{"compound": "Ca1 Mn1 O2", "space_group": "R-3m", "method": "HSE", "ε∞": 3.86, "real part of the refractive index": 1.96, "refractive index anisotropy (Δn)": 0.022, "reflectivity below the band gap": 0.106, "high-frequency polarizability α∞ [Å³ per formula unit]": 5.72}